[PBEsol, harmonic, at constant volume] BaLaPd4Ge2Si2 (P4/mmm): vibrational heat capacity at 298 K from PBEsol harmonic phonon calculations = 237 J/(mol K)
[PET-OMAD-S (machine-learned potential)] Sc2AlN3 (Pmmn): softest optical mode frequency at q = 0 (negative if unstable) = 92.30 1/cm, orientation-averaged linear thermal expansion coefficient αL(300 K) = 9.041 10⁻⁶/K, overall Grueneisen parameter (T = 300 K) = 1.959, Cp (300 K) = 112.26 J/(mol K), S(298.15 K) = 90.18 J/(mol K)
[DFT (r2SCAN)] TiSn₂V₂S₆ (#12): formation energy relative to the convex hull = 82 meV per atom, cohesive energy (E_coh) = 4.49 eV/atom, electronic DOS g(EF) = 0.26 per eV per atom, γ_band = 6.6 mJ/(mol K²), mass density = 4.15 g/cm³, formation energy with SOC = -1.007 eV/atom
[DFT (r2SCAN)] LaRuGe (P4/nmm): formation energy relative to the convex hull = 0.0 meV per atom, cohesive energy (E_coh) = 5.45 eV/atom, electronic DOS g(EF) = 0.81 per eV per atom, γ_band = 5.73 mJ/(mol K²), mass density = 7.80 g/cm³
[PET-OMAD-S (machine-learned potential)] BeGeSb2 (I-42d): softest optical mode frequency at q = 0 (negative if unstable) = 68.07 1/cm, orientation-averaged linear thermal expansion coefficient αL(300 K) = 7.399 10⁻⁶/K, overall Grueneisen parameter (T = 300 K) = 0.813, Cp (300 K) = 88.76 J/(mol K), S(298.15 K) = 129.32 J/(mol K)
[DFT (r2SCAN)] Ti2AlB6 (P6/mmm): formation energy relative to the convex hull = 36 meV per atom, cohesive energy (E_coh) = 6.30 eV/atom, electronic DOS g(EF) = 0.19 per eV per atom, γ_band = 4.05 mJ/(mol K²), mass density = 4.10 g/cm³
[r2SCAN+rVV10] LaIrSb₂ (#65): formation energy relative to the convex hull = 99 meV per atom, cohesive energy (E_coh) = 5.20 eV/atom, electronic DOS g(EF) = 0.12 per eV per atom, γ_band = 1.08 mJ/(mol K²), mass density = 9.46 g/cm³, formation energy with SOC = -0.826 eV/atom
[r2SCAN+rVV10] Ca₂Y₄Sb₃N₂ (#139): formation energy relative to the convex hull = 104 meV per atom, cohesive energy (E_coh) = 5.07 eV/atom, electronic DOS g(EF) = 0.25 per eV per atom, γ_band = 6.4 mJ/(mol K²), mass density = 5.05 g/cm³, formation energy with SOC = -1.451 eV/atom
[r2SCAN+rVV10] As₂OS₂ (#1): constant-volume heat capacity at 50 K = 32.5 J/(mol K), constant-volume heat capacity at 100 K = 61.5 J/(mol K), constant-volume heat capacity at 200 K = 93.5 J/(mol K), constant-volume heat capacity at 298 K = 107.0 J/(mol K), constant-volume heat capacity at 600 K = 119.5 J/(mol K), constant-volume heat capacity at 1000 K = 122.5 J/(mol K)
[r2SCAN+rVV10] SrBiAuSe₃ (#11): formation energy relative to the convex hull = 68 meV per atom, cohesive energy (E_coh) = 3.66 eV/atom, electronic DOS g(EF) = 0.08 per eV per atom, γ_band = 1.14 mJ/(mol K²), mass density = 7.79 g/cm³, formation energy with SOC = -0.883 eV/atom
[PBEsol+DMFT] VCo₇ (#187): γ = 59.912 mJ/(mol K²)
[r2SCAN+rVV10] Al4Sb3As (P-43m): average atomic volume at 300 K = 27.64 Å3/atom, density ρ at T = 300 K = 4.12 g/cm³, B_static = 61 GPa, B(0 K) = 60 GPa, B(300 K) = 60 GPa, isobaric heat capacity at 300 K = 180.8 J/(mol K)